First-principles data

[LDA] 2H-Se2W in P6_3/mmc: unit cell volume = 117.1 Å³, number of atoms in the cell = 6
[OFR2] Co2MnZn in Fm-3m: unit cell volume = 176.2 Å³, number of atoms in the cell = 16, volume per atom = 11.01 Å³
[r2SCAN+rVV10+SOC] SnO in P63mc: unit cell volume = 150.6 Å³, number of formula units Z = 4
[PET-OMat-S+D3(BJ) (machine-learned potential)] NbSb2Ta in C2: unit-cell volume = 498.8 Å³, number of formula units Z = 6
[MACE-MPA-0 (machine-learned potential)] Hf2NS in Pmm2: conventional cell volume (Z = 1) = 59.01 Å³, volume per atom = 14.75 Å³
[r²SCAN] rutile-type O2W: cell volume V = 65.97 Å³, number of atoms in the cell = 6
[PBEsol] O3ScV in P6_3/mmc: volume of the unit cell = 114.3 Å³, number of atoms in the cell = 10
[vdW-DF2] GeY in P2_1/m: conventional cell volume (Z = 2) = 98.84 Å³